HfRuRhAl (space group F-43m, cubic); LDA; cell volume V (16 atoms): 234.4 Å³
Pb2SeS (space group P4/mmm); rVV10+SOC; cell volume V: 115.2 Å³; number of atoms in the cell: 4; volume per atom: 28.79 Å³
YScGe2O7 (space group C2); MACE-MPA-0+D3(BJ) (machine-learned potential); cell volume V: 292.0 Å³; number of formula units Z: 2; volume per atom: 13.27 Å³
Cs3RbSn (space group R-3m); r²SCAN; cell volume V (hexagonal axes, 15 atoms): 1189 Å³; volume per atom: 79.28 Å³
CaMnPH (space group P4/nmm); r²SCAN; cell volume V (Z = 2): 126.2 Å³; volume per atom: 15.78 Å³
Tl$_{3}$Zr$_{2}$Br$_{9}$ (space group P6$_{3}$/m, hexagonal); rev-vdW-DF2; cell volume V: 890.7 Å³; number of formula units Z: 2
half-Heusler LiMgBi (space group F-43m); r2SCAN+rVV10; cell volume V: 307.7 Å³; number of formula units Z: 4
NiCu$_{3}$ (space group R-3m, rhombohedral); GGA-PBEsol; cell volume V (hexagonal axes): 132.5 Å³; number of formula units Z: 3
Nb$_{2}$CN (space group P3m1, trigonal); PET-MAD-S 1.6 (machine-learned potential); cell volume V (Z = 1): 54.78 Å³; volume per atom: 13.70 Å³
Mn$_{2}$Cu$_{3}$Si (space group P6$_{3}$/mmc, hexagonal); r²SCAN; cell volume V: 154.0 Å³; number of atoms in the cell: 12
GaAl$_{2}$P$_{2}$Sb (space group I-4m2, tetragonal); PET-OMat-S (machine-learned potential); cell volume V (Z = 2): 284.8 Å³
KNaTlBi (space group P4/nmm); r²SCAN; cell volume V: 259.8 Å³; number of formula units Z: 2
Sn$_{2}$CGe (space group R3m, rhombohedral); HSE; cell volume V (hexagonal axes, 24 atoms): 524.7 Å³
Y6In5Ga (space group Cmmm); r²SCAN; cell volume V: 620.9 Å³; number of atoms in the cell: 24
(PH3I2)(PI2Cl) (space group P1); r2SCAN+D4; cell volume V (10 atoms): 290.4 Å³; volume per atom: 29.04 Å³
TlMgYCl$_{6}$ (space group P312, trigonal); GGA-PBEsol; cell volume V (Z = 1): 265.3 Å³; volume per atom: 29.48 Å³
Ti$_{5}$Si$_{3}$C (space group P6$_{3}$/mcm, hexagonal); GGA-PBEsol; cell volume V (Z = 2): 242.8 Å³
BaAl$_{2}$B$_{2}$O$_{7}$ (space group R32, rhombohedral); MACE-MPA-0+D3(BJ) (machine-learned potential); cell volume V (hexagonal axes): 542.4 Å³; number of formula units Z: 3; volume per atom: 15.07 Å³
TiCd2 (space group P6/mmm); LDA; cell volume V (Z = 1): 54.08 Å³; volume per atom: 18.03 Å³
KYS$_{2}$ (space group R-3m, rhombohedral); GGA-PBEsol; cell volume V (hexagonal axes, Z = 3): 299.5 Å³
cubic trivanadium silicide; vdW-DF3-opt2; cell volume V: 101.9 Å³; number of atoms in the cell: 8
Au$_{8}$Sn (space group I4/mmm, tetragonal); PBEsol+D3(BJ)-ATM; cell volume V (Z = 2): 308.3 Å³
YNbP$_{2}$ (space group R-3m, rhombohedral); PET-MAD-S 1.6 (machine-learned potential); cell volume V (hexagonal axes): 228.2 Å³; number of atoms in the cell: 12; volume per atom: 19.02 Å³
potassium osmate(VI) (K$_{2}$OsO$_{4}$) (space group Amm2, orthorhombic); r2SCAN+rVV10; cell volume V: 435.4 Å³; number of formula units Z: 4